| formula | symmetry | case | functional | remark | result |
|---|---|---|---|---|---|
| LiIBr2 | R-3m | - | DFT-r2SCAN | - | frequency of the lowest Γ-point optical mode (negative values denote imaginary frequencies) 48.11 cm-1 |
| CaZn2As2(10-11) (P-3m1) grown on Ag3PS4(010) (Pmn2_1) | - | - | r2SCAN+rVV10 | - | work of separation (WoS) 0.61 J/m²; shortest interfacial contact distance 2.48 angstrom; interfacial dipole shift -0.99 eV |
| RbYPuCl6 | P-31c | - | r2SCAN+U | - | electric field gradient V_zz at Rb -0.29 ×10²¹ V/m²; η_Q(Rb) 0.00; absolute value of the nuclear quadrupole coupling constant of rubidium 0.943 MHz; highest nuclear quadrupole resonance frequency of rubidium 0.471 MHz; electric field gradient V_zz at Y -0.144 ×10²¹ V/m²; η_Q(Y) 0.00 |
| Sr7In3O2 | Cmmm | - | DFT-r2SCAN | - | near-Fermi-level density of states (DOS, window half-width ≈ 0.4 eV) 0.406 states/eV per atom |
| Mg3ZnTe4 | P-43m | Al on Mg's site, in the growth that favours it most | r2SCAN+rVV10 with HSE06 band edges | further charges may be stable | formation energy for E_F in the middle of the band gap 0.05 eV |
| LaSb3Te6 | P21/m | Te on Sb's site, site 2e at 0.95 0.25 0.69 | DFT-HSE06 | further charges may be stable | charge-state transition level (1+/1-) referenced to the VBM 0.45 eV; charge-state transition level (1+/1-) under the CBM 0.38 eV |
| (111)-oriented Li4CaO surface | P4/nmm | - | DFT-r2SCAN | - | γ_surf 0.54 J/m² |
| Lu15CuTi7WO40 | P1 | - | r2SCANh | - | volumetric mass density 7.16 g/cm3 |